Simulation summary

When orthorhombic PdS<sub>2</sub> in Pbca is calculated with r2SCAN, the conventional cell volume (12 atoms) is 240.7 Å³. We ran PBE on BaAlGeH in P3m1 and found that its volume of the unit cell (Z = 1) is 86.68 Å³ and its volume per atom is 21.67 Å³. When B<sub>6</sub>AlInP<sub>4</sub>As<sub>4</sub> in P1 is calculated with PBEsol, the cell volume is 239.0 Å³ and the number of formula units Z is 1. We ran vdW-DF3-opt2 on TaZnAl<sub>2</sub> in I4/mmm and found that its volume of the unit cell (Z = 2) is 125.1 Å³. When RhTeS<sub>2</sub> in C2/m is calculated with r2SCAN, the cell volume V is 169.4 Å³ and the number of formula units Z is 2. When Ca<sub>3</sub>PdP<sub>2</sub> in Pnma is calculated with r2SCAN, the unit cell volume (24 atoms) is 542.6 Å³. We ran SevenNet-l3i5 (machine-learned potential) on YZrCu<sub>2</sub> in Fm-3m and found that its conventional cell volume (16 atoms) is 305.5 Å³. When Sc<sub>8</sub>CdAg<sub>3</sub> in C2/m is calculated with r2SCAN, the conventional cell volume is 534.7 Å³ and the number of formula units Z is 2.